Simulation summary

Q: What does r2SCAN+rVV10 give for the (011) surface of Cs3HgCl5 [Pnma] (ending in Cl over Cl and Cs)?
A: The surface energy is 0.27 J/m2.

Task: estimate the r2SCAN result for a (112) slab of Pd2Hf [#139].
Answer: surface energy 1.81 J/m2